{"formula": "SrLa4ON4", "sg": "I4/m, No. 87", "xc": "r²SCAN", "ρ_calc [g cm⁻³]": 6.43, "decomposition energy ΔE_d (compound minus competing phases) [meV atom⁻¹]": 21, "atomization energy per atom [eV per atom]": 5.75}
{"formula": "Ge2BiNbO6", "sg": "R3, No. 146", "xc": "HSE", "calculated band gap [eV]": 2.63}
{"formula": "RbTlBa2Cl6", "sg": "R3, No. 146", "xc": "mTASK", "hole conductivity effective mass (directional harmonic mean) [mₑ]": 6.958}
{"formula": "La4SnBiO", "sg": "Cmcm, No. 63", "xc": "r2SCAN+rVV10", "calculated SOC-corrected band gap [eV]": 0.00}
{"formula": "Fr2SrNb2O7", "sg": "C2/m, No. 12", "xc": "r2SCAN with spin–orbit coupling", "E_g (r2SCAN+SOC) [eV]": 2.20}
{"formula": "MgPt7Bi2P2", "sg": "I4/mmm", "xc": "r²SCAN", "E_form [eV per atom]": -0.56}
{"formula": "NbSe2", "sg": "P63/mmc", "case": "+3% uniaxial strain along [1-100], other dimensions held", "xc": "GFN1-xTB (tight binding)", "DOS within ~0.4 eV of E_F [states/eV per atom]": 1.035, "energy relative to the unstrained structure [meV atom⁻¹]": 4.677, "axial stress under uniaxial loading (tensile positive) [GPa]": 2.624}
{"formula": "alpha-quartz germanium(IV) oxide", "case": "N–vacancy defect pair (N(O)–V(O))", "xc": "r²SCAN", "remark": "N_O–v_O(+1) has rearranged away from the named sites; N_O–v_O(0) has rearranged away from the named sites", "donor level (+/0) above E_v [eV]": 2.44}